Computed values

With MACE-MPA-0 (machine-learned potential), we obtain for PdAuSn6Bi2 (space group C2) a frequency of the lowest Γ-point optical mode (negative values denote imaginary frequencies) of 28.67 1/cm. Calculations on cubic PtCu$_{3}$ (space group Pm-3m, cubic) (under 1.5 GPa pressure) with GGA-PBEsol yield a K$_{0}$ of 205 GPa.